Calculated properties

Ga2Ge2O7 (100) (#14) (terminated by O over Ga) was studied in r²SCAN, where its filled surface states above valence top equals 0.29 eV and its tensile surface stress averaged over directions equals 1.5 N/m.
Within r²SCAN, the (001) surface of DyTaO4 (P2/c) (ending in O over O and DyTa) (remark: 4f levels left out) is found to have a filled surface states above valence top of 0.39 eV and a tensile surface stress averaged over directions of 3.2 N/m.